Simulation summary

1. ordered Zr0.25Ti0.75O2 (space group Pm): rigid-ion Morse (force field) cell volume 214.7 Å³, number of atoms in the cell 12, volume per atom 17.89 Å³
2. Sr3Mg3N4 (space group P2/m): DFT (r2SCAN) cell volume (Z = 1) 183.4 Å³, volume per atom 18.34 Å³
3. Cs2Ag2TiS4 (space group P42/mcm): SCAN cell volume 499.0 Å³, number of atoms in the cell 18
4. Ta2B (space group I4/m): DFT (r2SCAN) cell volume 162.8 Å³, number of formula units Z 4, volume per atom 13.57 Å³
5. Ti5VC3 (space group C2/m): DFT (r2SCAN) cell volume 459.4 Å³, number of atoms in the cell 36, volume per atom 12.76 Å³
6. Cs2InCrI6 (space group Fm-3m): DFT (PBEsol) (remark: not the ground state) cell volume 1624 Å³, number of formula units Z 4
7. HfSnTe4 (space group P-3m1): r2SCAN+D3(BJ) cell volume 382.3 Å³, number of formula units Z 2
8. CaCd2P2 (space group P-3m1): DFT (r2SCAN) cell volume 111.9 Å³, number of formula units Z 1
9. BeZnSnPbAs4 (space group I-4): DFT (PBEsol) cell volume 383.3 Å³, number of atoms in the cell 16
10. ordered In0.75Ga0.25Te (space group I422): DFT (r2SCAN) cell volume (16 atoms) 515.3 Å³
11. ZrRh2Li (space group P4/mmm): vdW-DF-cx cell volume (Z = 1) 59.28 Å³, volume per atom 14.82 Å³
12. Ag3Sn2 (space group C2/m): DFT (r2SCAN) cell volume 216.8 Å³, number of atoms in the cell 10
13. TlPF6 (space group R-3): DFT (r2SCAN) cell volume (hexagonal axes) 345.4 Å³, number of atoms in the cell 24
14. RbIn5S8 (space group C2/m): r2SCANh cell volume 672.0 Å³, number of atoms in the cell 28
15. LaSc3I4Br4 (space group Cm): r2SCAN+D3(BJ) cell volume (24 atoms) 767.7 Å³
16. Sn4As7N (space group R3): DFT (r2SCAN) cell volume (hexagonal axes) 812.4 Å³, number of formula units Z 3, volume per atom 22.57 Å³